DFT results

KNi2Te3 (R-3m, No. 166) by hybrid DFT (HSE06) => calculated band gap 0.4 eV
RuOs3Si4 (Im-3m) by DFT (PBEsol) => calculated band gap 0.0 eV
BiI3-type VBr3 by r2SCAN+rVV10 => calculated band gap 0.8 eV
tetragonal SrC2 by DFT (PBEsol) => calculated band gap 1.4 eV